N6Ti5Zn (C2/m, No. 12) by r2SCAN -> reflectance (450 nm) 23 %, reflectance (550 nm) 20 %, reflectance (633 nm) 50 %, reflectance (650 nm) 57 %
AlGa2Hf6 (P-62m, No. 189) by r2SCAN -> reflectance (450 nm) 43 %, reflectance (550 nm) 57 %, reflectance (633 nm) 51 %, reflectance (650 nm) 52 %
GaRhRu2Sc4 (R-3m, No. 166) by r2SCAN -> reflectance (450 nm) 38 %, reflectance (550 nm) 43 %, reflectance (633 nm) 50 %, reflectance (650 nm) 52 %
AuCu4Dy (F-43m, No. 216) by r2SCAN -> reflectance (450 nm) 54 %, reflectance (550 nm) 51 %, reflectance (633 nm) 39 %, reflectance (650 nm) 39 %
CaLaTe2 (P63/mmc, No. 194) by r2SCAN+rVV10 -> reflectance (450 nm) 26 %, reflectance (550 nm) 25 %, reflectance (633 nm) 18 %, reflectance (650 nm) 16 %
YAu2Al2 (P4/nmm) by r2SCAN -> reflectance (450 nm) 45 %, reflectance (550 nm) 46 %, reflectance (633 nm) 57 %, reflectance (650 nm) 59 %
Ba2Pd2Zn15 (R-3m, No. 166) by r2SCAN -> reflectance (450 nm) 64 %, reflectance (550 nm) 69 %, reflectance (633 nm) 67 %, reflectance (650 nm) 68 %
VCr2Ge (P42/mmc) by r2SCAN -> reflectance (450 nm) 58 %, reflectance (550 nm) 58 %, reflectance (633 nm) 57 %, reflectance (650 nm) 58 %